Within r²SCAN, Sc3CuAl3 (space group Imm2) is found to have a plasma energy ħω_p of 3.59 eV, a Fermi-surface rms average of vF of 3.77 ×10⁵ m/s, a resistivity–mean free path product (ρλ) of 15.5 ×10⁻¹⁶ Ω m², a plasma frequency along the direction where it is lowest of 2.46 eV, a maximum Drude plasma frequency of 4.84 eV and a resistivity–mean free path product along the best axis of 9.29 ×10⁻¹⁶ Ω m². orthorhombic BaAgGe (space group No. 44) was studied in r²SCAN, where its plasma energy ħω_p equals 2.02 eV, its Fermi-surface rms average of vF equals 4.92 ×10⁵ m/s, its resistivity–mean free path product (ρλ) equals 64.2 ×10⁻¹⁶ Ω m², its plasma frequency along the direction where it is lowest equals 1.65 eV, its maximum Drude plasma frequency equals 2.26 eV and its resistivity–mean free path product along the best axis equals 53.4 ×10⁻¹⁶ Ω m². Within r²SCAN, tetragonal Mg3Rh4Si (space group No. 139) is found to have a plasma energy ħω_p of 5.87 eV, a Fermi-surface rms average of vF of 7.75 ×10⁵ m/s, a resistivity–mean free path product (ρλ) of 11.6 ×10⁻¹⁶ Ω m², a plasma frequency along the direction where it is lowest of 5.46 eV, a maximum Drude plasma frequency of 6.07 eV and a resistivity–mean free path product along the best axis of 10.6 ×10⁻¹⁶ Ω m². Within r²SCAN, orthorhombic Mg2Ag5Sn2 (space group No. 38) is found to have a plasma energy ħω_p of 5.55 eV, a Fermi-surface rms average of vF of 8.59 ×10⁵ m/s, a resistivity–mean free path product (ρλ) of 14.6 ×10⁻¹⁶ Ω m², a plasma frequency along the direction where it is lowest of 5.38 eV, a maximum Drude plasma frequency of 5.68 eV and a resistivity–mean free path product along the best axis of 13.8 ×10⁻¹⁶ Ω m².